Computed values

With r2SCAN+rVV10, we obtain for monoclinic Tl3LaEr2Te6 (C2/m, No. 12) (remark: 4f levels left out) an energy above the convex hull of 5 meV/atom, a ρ_calc of 7.38 g/cm³ and an energy of formation including the spin-orbit interaction of -1.209 eV per atom.
Calculations on cubic Ba4TiNb3O12 (Im-3m, No. 229) with r2SCAN+U yield an average Bader charge of Ba of 1.57 e, an average Bader charge of Ti of 2.21 e, an average Bader charge of Nb of 2.53 e and an average Bader charge of O of -1.34 e.
With r2SCAN meta-GGA, we obtain for the (131) surface of orthorhombic LiThCu4 (Cmmm, No. 65) a specific surface energy of 1.29 J/m².
Calculations on monoclinic NbOI2 (C2, No. 5) (calculated at 600 K) with r2SCAN+rVV10 yield a cubic force at classical thermal amplitudes (% of harmonic) of 25, a 4ph percentage of the scattering rate of heat-carrying modes of 16 and a percentage of lattice thermal conductivity from wave-like tunnelling of 3.